- AgBiP2S6 (P-1): optB86b-vdW unit cell volume (Z = 2) 438.0 Å³, volume per atom 21.90 Å³
- cubic AcBaMn<sub>2</sub>O<sub>6</sub> (No. 225): r2SCAN+U unit cell volume 490.8 Å³, number of atoms in the cell 40
- CoAu2CuBi2 (C2/m): PET-OMat-S (machine-learned potential) unit cell volume (Z = 2) 243.3 Å³
- Cd2P2Se6 (R-3): r2SCAN+rVV10 unit cell volume (hexagonal axes) 744.3 Å³, number of atoms in the cell 30
- Ta2RhPt (I4/mmm): DFT-r2SCAN unit cell volume (8 atoms) 126.8 Å³
- CSi2 (C2/m): PET-OMAD-S (machine-learned potential) unit cell volume 157.4 Å³, number of atoms in the cell 12
- LaGeSbO6 (P312): DFT-r2SCAN unit cell volume 119.4 Å³, number of formula units Z 1
- WRh3 (P63/mmc): PET-OMat-S (machine-learned potential) unit cell volume 114.6 Å³, number of atoms in the cell 8
- cubic Na<sub>4</sub>NbO<sub>12</sub>Ta<sub>3</sub> (No. 229): DFT-r2SCAN unit cell volume 492.4 Å³, number of formula units Z 2
- hexagonal InSn (No. 194): revPBE unit cell volume 124.1 Å³, number of formula units Z 2
- CaThIBr5 (P1): r2SCAN+D4 unit cell volume (Z = 1) 302.7 Å³
- orthorhombic CaCs<sub>2</sub>Se<sub>2</sub> (No. 72): DFT-r2SCAN unit cell volume (20 atoms) 845.4 Å³
- Sr3PbNiO6 (R-3c): DFT-r2SCAN unit cell volume (hexagonal axes) 926.0 Å³, number of formula units Z 6
- rhombohedral Ga<sub>5</sub>N<sub>2</sub>P<sub>3</sub> (No. 160): BEEF-vdW unit cell volume (hexagonal axes, Z = 3) 518.5 Å³
- TaMoN (P4/nmm): r2SCAN+SOC unit cell volume 73.97 Å³, number of formula units Z 2
- tetragonal CaP<sub>2</sub>Pt<sub>2</sub> (No. 139): PET-OMat-S (machine-learned potential) unit cell volume 173.4 Å³, number of atoms in the cell 10